First-principles data

Y2MoO5 [Pnma] (at 300 K) was studied in r²SCAN+U, where its cutoff frequency for 50% of the phonon heat transport equals 81 cm^-1 and its cutoff frequency for 90% of the phonon heat transport equals 186 cm^-1.
NaCl-type strontium sulfide (temperature: 300 K) was studied in r²SCAN+rVV10, where its cutoff frequency for 50% of the phonon heat transport equals 64 cm^-1 and its cutoff frequency for 90% of the phonon heat transport equals 140 cm^-1.